Sr2MgAg4Ge3 (P-4m2, no. 115); r²SCAN; product of resistivity and electron mean free path along the least favourable axis 22.3 ×10⁻¹⁶ Ω m²
K6Cd2O5 (Cm); r2SCAN+SOC; valence-band spin splitting 1 meV; spin splitting of the conduction band 0.00 meV
LaNiPdZn (R3m, no. 160); r²SCAN; heat of formation -0.5 eV atom⁻¹
Au2AgGa (P4/mmm); r²SCAN; avg. Bader vol. (Au) 19.9 Å3; avg. Bader vol. (Ag) 16.4 Å3; avg. Bader vol. (Ga) 12.2 Å3
Cs2GeSe4 (C2/m, no. 12), (110) facet, Cs-terminated, with Se beneath, from the bulk band edges; r2SCAN+rVV10; conduction band minimum below the vacuum level 2.5 eV
BiGa2RuO8 (Cmmm); r²SCAN; n-type DOS effective mass 9.9 m_e; effective density of states in the conduction band at 300 K 7.9e+20 cm⁻³; E(next same-spin CB) − E(lowest CB) 0.37 eV; hole effective mass mp* 2.7 m_e; density of states effective mass of holes 6.8 m_e; valence band effective density of states Nv at 300 K 4.5e+20 cm⁻³
ZrGe2/6H-SiC (0001) Schottky junction; r²SCAN; interface energy E_int 1.60 J/m^2
Ti5TaOs4 (R-3m, no. 166), (11-20) facet; r²SCAN; surface energy per unit area 2.8 J/m^2
Cu2CdWO6 (Pbca, no. 61); r2SCAN+U; heat of formation -1.5 eV atom⁻¹
Pd2AuGaO5 (Pm); r²SCAN; density 8.07 g cm⁻³; formation energy with respect to competing phases 59 meV atom⁻¹; E_coh 4.02 eV atom⁻¹; D(EF) 0.09 per eV per atom
MgSc2Fe (P4/mmm), (110) surface, 6.6 Å film; MACE-MPA-0 (machine-learned potential); surface energy per unit area 1.2 J/m^2
ScHfNiIr (F-43m, no. 216); r²SCAN; lightness (L*) 68; CIE 1976 a* coordinate 5; b* 5; colour coordinate C* (CIELAB) 7
CsHF (C2/m, no. 12), ε_[100] = +0.75%, uniaxial; vdW-DF3-opt1; total energy per atom referenced to zero strain 0.139 meV atom⁻¹; σ_uniaxial (tensile > 0) 0.311 GPa
HfMo on an amorphous SiO2 substrate; r2SCAN with HSE06 band edges (remark: a learned potential made the glass; doubtful); EF − Ev at the interface 5.463 eV
amorphous Al82Zr18 oxide; r2SCAN+rVV10 (remark: a learned potential made the glass); κ_min (Cahill-Pohl, 300 K) 1.4 W/(m K); high-temperature k_min from the Cahill model 1.8 W/(m K); longitudinal sound velocity 7.58 km s⁻¹; transverse elastic wave velocity 4.15 km s⁻¹
Sc2CoAl8 (P4/mmm, no. 123); r²SCAN; scandium 3d density of states at the Fermi energy per eV per scandium atom 0.51; cobalt 3d density of states at the Fermi energy per eV per cobalt atom 0.58; aluminum 3p density of states at the Fermi energy per eV per aluminum atom 0.19
TiSeF8 (P21/c, no. 14); r2SCAN+rVV10; density 3.32 g cm⁻³; formation energy with respect to competing phases -7 meV atom⁻¹; E_coh 4.22 eV atom⁻¹
Sc2ZnIn (P4/mmm, no. 123), under +6.75% shear between [100] and [001]; PBEsol; min. optical phonon freq. at Γ (imag. as negative) 101.3 1/cm
C12H13N3O4 (Cc, no. 9); HSE06; theoretical E_gap 4.0 eV
Sc2TiO5 (Cmc21, no. 36); r²SCAN; n-type DOS effective mass 7.4 m_e; effective density of states in the conduction band at 300 K 5.1e+20 cm⁻³; splitting between the lowest and second-lowest conduction bands 0.00 eV; hole effective mass mp* 1.8 m_e; density of states effective mass of holes 2.7 m_e; valence band effective density of states Nv at 300 K 1.1e+20 cm⁻³
Mo4W5 (P-3m1, no. 164), under +4.5% shear between [1-100] and [0001]; HSE06 (remark: without LO-TO splitting); highest phonon wavenumber at q = 0 (without LO–TO splitting) 276 1/cm
ScIrPdSn (F-43m); r²SCAN; per-atom electron population of the occupied Sc(3d) states 1.8; centre of gravity of the occupied Sc 3d states with respect to the Fermi energy -2.86 eV; per-atom electron population of the occupied Ir(5d) states 8.2; centre of gravity of the occupied Ir 5d states with respect to the Fermi energy -2.79 eV; per-atom electron population of the occupied Pd(4d) states 9.3; centre of gravity of the occupied Pd 4d states with respect to the Fermi energy -3.64 eV
orthorhombic zinc tantalate, (010) facet, terminated by 2 O, with Ta beneath; r²SCAN; surface energy per unit area 1.3 J/m^2
C14H9CuN6S (Ama2); r2SCAN+rVV10; average QTAIM charge of Cu 0.79 e; average QTAIM charge of C 0.43 e; average QTAIM charge of N -1.30 e; average QTAIM charge of H 0.09 e; average QTAIM charge of S 0.14 e
Ti2CrIr2AuAl2 (P-4m2, no. 115); r²SCAN; EFG Vzz (Ti) -0.36 ×10²¹ V/m²; ηQ(Ti) 0.24; magnitude of CQ(Ti) 2.15 MHz; highest Ti NQR frequency 0.457 MHz; EFG Vzz (Cr) 0.62 ×10²¹ V/m²; ηQ(Cr) 0.00
PtRhSi (F-43m, no. 216); PBEsol; B0 235 GPa
cubic gallium nitride, neutral vacancy on the gallium sublattice, Ga-rich chemical potentials; r²SCAN; formation energy before relaxation 7.94 eV; total magnetic moment change ΔM 3 μB
TaMoCo3Al3 (Pmm2); PBEsol; lattice parameter a 2.799 Å; cell length b 4.304 Å; length of lattice vector c 8.783 Å; density 8.389 g cm⁻³; average distance from each atom to its closest neighbor 2.484 Å
Fe2Pd6Pt (P21/c, no. 14); r²SCAN; density of states at the Fermi energy 0.56 per eV per atom
LuAgPb (P63mc, no. 186); HSE06; electronic density of states near the Fermi level (within about 0.2 eV) 0.119 states/eV per atom
CuAsSe (Pnma, no. 62); r²SCAN; elastic modulus c11 123 GPa; elastic modulus c12 42.4 GPa; elastic modulus c13 51.6 GPa; elastic modulus c22 93.6 GPa; elastic modulus c23 60.1 GPa; elastic modulus c33 92.6 GPa
Zr4RhAg (P4/mmm, no. 123); r²SCAN; average QTAIM charge of Zr 0.72 e; average QTAIM charge of Rh -1.72 e; average QTAIM charge of Ag -1.16 e